Calculated properties

AlSb (aluminium antimonide), carriers: electrons / a model fitted to full electron-phonon transport (PBEsol, on bands fitted to HSE06's, with spin-orbit coupling) / peak directionally averaged thermoelectric power factor for electrons, predicted by a model fit to full matrix elements 46 μW/(cm K²)